Simulation summary

According to r²SCAN with spin-orbit coupling, NaCl-type SnS has an E_inv (r2SCAN, negative for inverted bands) of -0.64 eV.